{"compound": "non-crystalline Ge23Si16As7Se29.7S24.3", "method": "DFT-HSE06", "remark": "a learned potential made the glass", "calculated gap without tail states [eV]": 2.435}
{"compound": "non-crystalline Si9As17Te34.8Se39.2", "method": "DFT-HSE06", "remark": "a learned potential made the glass", "calculated gap without tail states [eV]": 1.701}
{"compound": "non-crystalline As18Se14.8S67.2", "method": "DFT-HSE06", "remark": "a learned potential made the glass", "calculated gap without tail states [eV]": 2.83}
{"compound": "non-crystalline Sb21Te54.5Se24.5", "method": "DFT-HSE06", "remark": "a learned potential made the glass", "calculated gap without tail states [eV]": 1.229}
{"compound": "non-crystalline Ge10Si13Sb10Te34.8S32.2", "method": "DFT-HSE06", "remark": "a learned potential made the glass", "calculated gap without tail states [eV]": 1.890}
{"compound": "non-crystalline Sb18Te82", "method": "DFT-HSE06", "remark": "a learned potential made the glass", "calculated gap without tail states [eV]": 1.102}